Computed values

Within DFT (PBE), AlGa$_{2}$InSb$_{4}$ in R3m is found to have a unit cell volume (hexagonal axes) of 760.4 Å³, a number of atoms in the cell of 24 and a volume per atom of 31.68 Å³.